We ran r2SCAN meta-GGA on the V_Bi (q = 0) defect in BaAu3Bi3 in P6_3/m, No. 176 (supercell of 28 atoms) and found that its mean outward shift of the defect site's first shell of neighbours is 0.050 Å and its largest shift of a host atom is 0.292 Å.
We ran r2SCAN meta-GGA on GeSi10C5 in P3m1, No. 156 (under an applied pressure of 4 GPa) and found that its density of states within about 0.4 eV of the Fermi level is 0.233 states/eV per atom.
When Sb4AsTe7 in P-3m1, No. 164 is calculated with r²SCAN+rVV10, the states at the Fermi level is 0.41 per eV per atom.
When SrZrP2 in R3m, No. 160 is calculated with r2SCAN meta-GGA, the resistivity times mean free path along worst axis is 217 ×10⁻¹⁶ Ω m².
We ran r2SCAN meta-GGA on shandite-type Co3InSnS2 and found that its field gradient Vzz (Co) is 2.91 ×10²¹ V/m², its field gradient's asymmetry (Co) is 0.15, its quadrupole coupling size (Co) is 29.5 MHz, its highest NQR line (Co) is 6.31 MHz, its field gradient Vzz (In) is 25.0 ×10²¹ V/m² and its field gradient's asymmetry (In) is 0.00.
When Ag3Sn in Pmm2, No. 25 is calculated with r2SCAN meta-GGA, the reflectance (450 nm) is 68 %, the reflectance (550 nm) is 74 %, the reflectance (633 nm) is 74 % and the reflectance (650 nm) is 73 %.
When the (101) surface of scheelite-type YVO4 in I41/a (ending in Y over O, from the bulk band edges) is calculated with HSE06 hybrid DFT, the surface electron affinity is 2.46 eV.
We ran the bands' velocities (r²SCAN, with PBEsol's spin-orbit correction) on Pt2HfAl in P6_3/mmc, No. 194 (spin-orbit: if heavy) and found that its plasma energy in r2SCAN is 3.96 eV.